Li₇TcO₆ (R3, rhombohedral) was studied in DFT-r2SCAN, where its magnetization equals 0.19 T and its spin polarization at the Fermi level equals 100 %. Nb₂GaC (R3m, rhombohedral) was studied in DFT-HSE06 (remark: without LO-TO splitting), where its top zone-centre optical mode equals 657 cm-1. Within DFT-PBEsol, ordered HgS₀.₄Se₀.₄Te₀.₂ (R3m, rhombohedral) is found to have a c44 of 11.85 GPa, a ν (Hill average) of 0.374, a polycrystalline longitudinal elastic wave velocity vl of 2.978 km s⁻¹, a shear sound speed (polycrystalline) of 1.337 km s⁻¹ and a Debye temperature (elastic) of 147.1 K. amorphous Te-Se-Ge (11 at.% Se and 6 at.% Ge, balance Te) was studied in r2SCAN+rVV10 (remark: a learned potential made the glass), where its ρ equals 5.549 g/cc, its tensile modulus equals 19.594 GPa, its average coordination number equals 2.353, its average bond distance equals 2.762 angstrom and its formation energy per atom equals 0.084 eV per atom. Pr₄N₂Se₃ (C2/c, monoclinic) was studied in DFT-r2SCAN, where its modulus of rigidity equals 33.7 GPa, its tensile modulus equals 86.8 GPa, its ν equals 0.29, its mass density equals 6.16 g/cc, its hydrostatic bulk modulus equals 67.3 GPa and its A^U equals 0.50. InAs₁₋ₓSbₓ (x = 0.125)/InₓAl₁₋ₓAs (x = 0.5), pseudomorphic on InAs(001) was studied in HSE06 + spin-orbit coupling, where its conduction band discontinuity ΔEc (positive if higher in In₀.₅Al₀.₅As) equals 0.610 eV, its valence band discontinuity ΔEv (positive if higher in InAs₀.₈₇₅Sb₀.₁₂₅) equals 0.281 eV, its theoretical Eg(InAs₀.₈₇₅Sb₀.₁₂₅) equals 0.136 eV and its theoretical Eg(In₀.₅Al₀.₅As) equals 1.03 eV. tetragonal lanthanum oxychloride (001) grown on cubic iridium (100) was studied in r2SCAN+rVV10 (remark: this method missed its lab check), where its optical dielectric constant of the film along the surface normal equals 3.95. amorphous Si₀.₈₇₇N₀.₁₂₃:H (27 at.% H, density 2.093 g/cm³) was studied in r2SCAN+rVV10 (remark: a learned potential made the glass), where its Cahill-Pohl minimum thermal conductivity at 300 K equals 1.1 W/m·K, its high-temperature limit of the Cahill-Pohl minimum thermal conductivity equals 1.3 W/m·K, its longitudinal sound velocity equals 6.85 km s⁻¹ and its transverse speed of sound equals 3.95 km s⁻¹.